Computed values

As2 Sr1 Zn2(101̄1) in P3̄m1 | r²SCAN | γ_surf 0.43 J/m²
hexagonal BaTiO3 in P63/mmc, (10-10) surface, ending in 2 O over Ba2Ti2O2 | r²SCAN | γ_surf 1.26 J/m²
C15 EuRh₂(311), terminated by a half-occupied layer of Rh over Eu | r²SCAN | γ_surf 1.59 J/m²
Al2 Ga1 Zn1(102) in P4/mmm | r2SCAN+rVV10 | γ_surf 1.00 J/m²
Mg2 Sb2 Sr6 Te5(101̄4) in R3̄m | r2SCAN+rVV10 (remark: may be polar) | γ_surf 0.67 J/m²
S6 Sb3 Y1(101̄) in P2₁/m | r2SCAN+rVV10 | γ_surf 0.28 J/m²
Ba8 Hf3 O24 Ta4(221) in Cmmm | r²SCAN | γ_surf 1.26 J/m²
PtCuZn3 in C2/c, (001) surface, 4.3 Å film | HSE06 (remark: doubtful: it includes the strain energy of another functional's geometry) | γ_surf 1.02 J/m²
orthorhombic magnesium silicon nitride(110) | r²SCAN (remark: may be polar) | γ_surf 2.43 J/m²
Al1 Y1 Zn1(101̄3) in P6₃/mmc | r²SCAN | γ_surf 1.28 J/m²
defect chalcopyrite zinc indium telluride(110) | r2SCAN+rVV10 (remark: may be polar) | γ_surf 0.54 J/m²
C1 Ru3 Sc1(111) in Pm3̄m, terminated by a half-occupied layer of C over ScRu₃ | r²SCAN | γ_surf 2.58 J/m²
N3 Y1 Zr2(101) in I4/mmm, terminated by a half-occupied layer of N over Zr, N and Y | r²SCAN | γ_surf 2.35 J/m²
Cu5 S4(112̄0) in P3m1 | r²SCAN (remark: perhaps lowered by a distortion) | γ_surf 0.36 J/m²
Hf2NbIn in P4/mmm, (001) surface | r²SCAN | γ_surf 1.53 J/m²
Sr8Ru4WTeO24 in C2/m, (10-1) surface | r²SCAN | γ_surf 1.01 J/m²
Al2 Au1 Mg8(001) in Immm, thickness t = 14.3 Å | HSE06 (remark: doubtful: it includes the strain energy of another functional's geometry) | γ_surf 0.71 J/m²
Bi4 S2 Se1(0001) in R3̄m | r2SCAN+rVV10 | γ_surf 0.20 J/m²
Al1 Nb6 Sn1(312) in Pm3̄ | GGA-PBEsol | γ_surf 2.26 J/m²
W2Si in I4/mcm, (112) surface | r²SCAN | γ_surf 2.63 J/m²
B2 Pt3(101̄4) in R3̄c | r²SCAN | γ_surf 1.54 J/m²
Zr2Rh in I4/mcm, (211) surface, ending in Rh over Zr | r²SCAN | γ_surf 1.72 J/m²
As1 Ba1 F1 Mn1(201) in P4/nmm | r²SCAN | γ_surf 0.83 J/m²
BaIrRh2In4 in R-3m, (10-10) surface, 5.2 Å film | HSE06 (remark: doubtful: it includes the strain energy of another functional's geometry) | γ_surf 0.99 J/m²